Computed values

crystal; symmetry; case; theory; remark; result
Na₄Zn₃S₅; No. 62; phosphorus at the sulfur position (P_S); r2SCAN, against HSE06's band edges; -; "donor level below the CBM 2.28 eV; acceptor charge transition level referenced to the VBM 1.27 eV; deepest defect transition level, from the nearer of the VBM and CBM 1.27 eV"
Sc₂Ge₃Br₆Cl₆; No. 162; gallium at the germanium position (Ga_Ge); r2SCAN+rVV10, against HSE06's band edges; -; "donor level below the CBM 1.36 eV; acceptor charge transition level referenced to the VBM 1.57 eV; deepest defect transition level, from the nearer of the VBM and CBM 1.36 eV"
B₄As₃S₄; No. 149; interstitial hydrogen (Hᵢ); r2SCAN+rVV10, against HSE06's band edges; -; "donor level below the CBM 1.08 eV; acceptor charge transition level referenced to the VBM 1.25 eV; deepest defect transition level, from the nearer of the VBM and CBM 1.00 eV; defect formation energy of interstitial hydrogen in the +1 charge state for E_F at the top of the valence band 0.88 eV"
LiSrN; P42/mmc; O on N's site; a hydrogen-like model (on r2SCAN's band mass); a hydrogen-like estimate; "donor level below the CBM 0.03 eV; deepest defect transition level, from the nearer of the VBM and CBM 0.03 eV"
BeSnP2; I-42d; interstitial N; r2SCAN, against HSE06's band edges; -; "donor level below the CBM 0.40 eV; acceptor charge transition level referenced to the VBM 1.24 eV; deepest defect transition level, from the nearer of the VBM and CBM 0.40 eV"
Hg3CdTe4; P-43m; interstitial Cd; a hydrogen-like model (on r2SCAN+rVV10's band mass); a hydrogen-like estimate; "donor level below the CBM 0.00 eV; deepest defect transition level, from the nearer of the VBM and CBM 0.01 eV"
CaSiP2; P41212; C on P's site; r2SCAN, against HSE06's band edges; -; "donor level below the CBM 1.08 eV; acceptor charge transition level referenced to the VBM 0.64 eV; deepest defect transition level, from the nearer of the VBM and CBM 0.64 eV"
ScAsS₃; No. 62; germanium at the arsenic position (Ge_As); r2SCAN+rVV10, against HSE06's band edges; relaxed again to a c axis 8% shorter than its try's; "donor level below the CBM 1.14 eV; acceptor charge transition level referenced to the VBM 0.45 eV; deepest defect transition level, from the nearer of the VBM and CBM 0.45 eV"
NiAs-type MgTe; P63/mmc; I on Te's site; a hydrogen-like model (on r2SCAN+rVV10's band mass); a hydrogen-like estimate; "donor level below the CBM 0.01 eV; deepest defect transition level, from the nearer of the VBM and CBM 0.01 eV"
chalcopyrite BeGeN₂; -; oxygen at the nitrogen position (O_N); r2SCAN, against HSE06's band edges; -; "donor level below the CBM 0.99 eV; deepest defect transition level, from the nearer of the VBM and CBM 0.99 eV"
ordered CdSiAs₁.₅P₀.₅; No. 5; interstitial gallium (Gaᵢ); r2SCAN, against HSE06's band edges; -; "donor level below the CBM 0.18 eV; acceptor charge transition level referenced to the VBM 1.54 eV; deepest defect transition level, from the nearer of the VBM and CBM 0.31 eV"
ordered In₀.₇₅Ga₀.₂₅P; No. 215; tin at the phosphorus position (Sn_P); r2SCAN, against HSE06's band edges; -; "donor level below the CBM 1.44 eV; acceptor charge transition level referenced to the VBM 0.61 eV; deepest defect transition level, from the nearer of the VBM and CBM 0.61 eV"
Mg₅ZnO₆; No. 12; interstitial neon (Neᵢ); r2SCAN, against HSE06's band edges; -; "donor level below the CBM 4.46 eV; deepest defect transition level, from the nearer of the VBM and CBM 1.04 eV"
Y₃Si₆N₁₁; No. 100; interstitial cobalt (Coᵢ); r2SCAN, against HSE06's band edges; -; "donor level below the CBM 1.23 eV; acceptor charge transition level referenced to the VBM 3.83 eV; deepest defect transition level, from the nearer of the VBM and CBM 1.48 eV"
BaHfN₂; No. 129; potassium at the barium position (K_Ba); r2SCAN, against HSE06's band edges; -; "donor level below the CBM 2.25 eV; acceptor charge transition level referenced to the VBM 0.04 eV; deepest defect transition level, from the nearer of the VBM and CBM 0.04 eV"
Ba2ZnO3; C2/c; interstitial Ag; r2SCAN, against HSE06's band edges; -; "donor level below the CBM 1.18 eV; acceptor charge transition level referenced to the VBM 3.23 eV; deepest defect transition level, from the nearer of the VBM and CBM 1.18 eV"